Simulation summary

* cubic indium nitride: DFT (r2SCAN) conventional cell volume (8 atoms) 125.3 Å³
* hexagonal Zr3Ir2PdAl3 [No. 189]: SevenNet-l3i5 (machine-learned potential) conventional cell volume (Z = 1) 158.7 Å³, volume per atom 17.64 Å³
* tetragonal Ba5Sn3 [No. 140]: DFT (r2SCAN) conventional cell volume (Z = 4) 1413 Å³
* Na2Ag2Br3I [P4/mmm]: hybrid DFT (HSE06) conventional cell volume 217.7 Å³, number of formula units Z 1
* zinc-blende aluminum arsenide: HSEsol conventional cell volume (Z = 4) 180.4 Å³
* rhombohedral KLaSe2 [No. 166]: hybrid DFT (HSE06) conventional cell volume (hexagonal axes, Z = 3) 390.2 Å³
* rhombohedral InScO3 [No. 167]: MACE-MPA-0 (machine-learned potential) conventional cell volume (hexagonal axes, Z = 6) 382.6 Å³, volume per atom 12.75 Å³
* tetragonal SrPd2Si2 [No. 139]: r²SCAN+rVV10 conventional cell volume 183.1 Å³, number of formula units Z 2, volume per atom 18.31 Å³
* monoclinic Ta2O3(TeO3)2 [No. 14]: hybrid DFT (HSE06) conventional cell volume 786.2 Å³, number of formula units Z 4
* tetragonal Hf2MoAg [No. 123]: DFT (LDA) conventional cell volume (4 atoms) 71.45 Å³
* tetragonal Zr4SiBi2 [No. 140]: DFT-PBE conventional cell volume 653.5 Å³, number of atoms in the cell 28
* tetragonal Hf2Ag [No. 139]: DFT-PBEsol conventional cell volume 119.5 Å³, number of formula units Z 2
* MgMnMo2N4 [P-3m1]: DFT-PBEsol conventional cell volume 74.87 Å³, number of atoms in the cell 8
* tetragonal Li2BaAsP [No. 107]: DFT (r2SCAN) conventional cell volume 209.5 Å³, number of formula units Z 2
* ZrTaAg [P4/nmm]: TM conventional cell volume (Z = 2) 113.5 Å³
* rhombohedral C3I3N3 [No. 167]: r²SCAN+D3(BJ) conventional cell volume (hexagonal axes) 1192 Å³, number of formula units Z 6
* tetragonal Mo8Pd [No. 139]: hybrid DFT (HSE06) conventional cell volume (18 atoms) 278.0 Å³
* PrScO3 [Pnma]: DFT (LDA) conventional cell volume 251.6 Å³, number of atoms in the cell 20
* monoclinic NbW3CN3 [No. 8]: DFT-PBEsol conventional cell volume (Z = 2) 164.3 Å³
* cubic perovskite strontium chromite: r²SCAN+U conventional cell volume 55.65 Å³, number of atoms in the cell 5
* hexagonal TaZn2 [No. 194]: DFT (r2SCAN) conventional cell volume 174.6 Å³, number of atoms in the cell 12
* HfZr2O6 [I4/mmm]: PET-OMAD-S (machine-learned potential) conventional cell volume (18 atoms) 193.1 Å³
* Sr6TeSe2S3 [C2/m]: r²SCAN+rVV10 conventional cell volume 715.9 Å³, number of atoms in the cell 24
* VCuCl2F [C2/m]: DFT-PBEsol (remark: doubtful: it relaxed to a cell whose proportions differ from the given one's by over 8%) conventional cell volume (Z = 2) 168.8 Å³